DFT results

r2SCAN run on BaGe2Li2Mg2 [R-3m] finished: lightness in the CIE L*a*b* color space = 72, color coordinate a* = 2, b* value = 0.00, metric chroma C*_ab = 2
r2SCAN run on AgY2Zn16 [R3m] finished: lightness in the CIE L*a*b* color space = 81, color coordinate a* = 0.00, b* value = -6, metric chroma C*_ab = 6
r2SCAN run on CmRhIr [Imma] finished: lightness in the CIE L*a*b* color space = 84, color coordinate a* = 0.00, b* value = 5, metric chroma C*_ab = 5
r2SCAN run on Al3Ca3Ge2Mg [P-62m] finished: lightness in the CIE L*a*b* color space = 82, color coordinate a* = -1, b* value = 4, metric chroma C*_ab = 4
r2SCAN+rVV10 run on AsSe2Sn4Te [P2/m] finished: lightness in the CIE L*a*b* color space = 87, color coordinate a* = 0.00, b* value = 2, metric chroma C*_ab = 2
r2SCAN run on CaLaAgGa [F-43m] finished: lightness in the CIE L*a*b* color space = 82, color coordinate a* = -7, b* value = 1, metric chroma C*_ab = 7
r2SCAN run on Al8Hf3Ta [R3m] finished: lightness in the CIE L*a*b* color space = 81, color coordinate a* = -1, b* value = 0.00, metric chroma C*_ab = 1
r2SCAN run on Cu4Dy3Ge4 [Immm] finished: lightness in the CIE L*a*b* color space = 73, color coordinate a* = 4, b* value = -2, metric chroma C*_ab = 4
r2SCAN run on Y6IrCu5 [Cmmm] finished: lightness in the CIE L*a*b* color space = 70, color coordinate a* = 4, b* value = 7, metric chroma C*_ab = 8
r2SCAN run on VRu2Rh5 [Fmm2] finished: lightness in the CIE L*a*b* color space = 88, color coordinate a* = 0.00, b* value = -1, metric chroma C*_ab = 1
r2SCAN run on GeNiZr4 [I422] finished: lightness in the CIE L*a*b* color space = 77, color coordinate a* = 3, b* value = 0.00, metric chroma C*_ab = 3
r2SCAN run on Au3LaSr [Cmcm] finished: lightness in the CIE L*a*b* color space = 73, color coordinate a* = 6, b* value = 0.00, metric chroma C*_ab = 6
r2SCAN run on Pd5ScZr4 [P4/mmm] finished: lightness in the CIE L*a*b* color space = 79, color coordinate a* = 8, b* value = 32, metric chroma C*_ab = 33
r2SCAN run on GaPt9Zr2 [P4/mmm] finished: lightness in the CIE L*a*b* color space = 81, color coordinate a* = 1, b* value = -1, metric chroma C*_ab = 1
r2SCAN run on Hf3Zn2Al3 [Cmcm] finished: lightness in the CIE L*a*b* color space = 76, color coordinate a* = -1, b* value = 6, metric chroma C*_ab = 6
r2SCAN run on CrGaMnPt [F-43m] finished: lightness in the CIE L*a*b* color space = 72, color coordinate a* = -2, b* value = 4, metric chroma C*_ab = 4
r2SCAN run on Ca2Rh2Ga3Sn [Cm] finished: lightness in the CIE L*a*b* color space = 75, color coordinate a* = 6, b* value = 4, metric chroma C*_ab = 7
r2SCAN run on Au3PdZn4 [Pmma] finished: lightness in the CIE L*a*b* color space = 87, color coordinate a* = 13, b* value = 19, metric chroma C*_ab = 23
r2SCAN run on Ca2InIrN [P4/mmm] finished: lightness in the CIE L*a*b* color space = 81, color coordinate a* = 3, b* value = 4, metric chroma C*_ab = 5
r2SCAN run on Ba3In3Zn2 [Cmcm] finished: lightness in the CIE L*a*b* color space = 77, color coordinate a* = 1, b* value = -1, metric chroma C*_ab = 2
r2SCAN run on Pt5Zn4Al [P4/mmm] finished: lightness in the CIE L*a*b* color space = 79, color coordinate a* = 1, b* value = 7, metric chroma C*_ab = 8
r2SCAN run on Bi2GePt3 [Cmcm] finished: lightness in the CIE L*a*b* color space = 84, color coordinate a* = 0.00, b* value = 6, metric chroma C*_ab = 6
r2SCAN run on NiZn5Zr [P4/mmm] finished: lightness in the CIE L*a*b* color space = 75, color coordinate a* = -4, b* value = 4, metric chroma C*_ab = 5
r2SCAN+rVV10 run on BiNiSe [P3m1] finished: lightness in the CIE L*a*b* color space = 82, color coordinate a* = -5, b* value = 2, metric chroma C*_ab = 6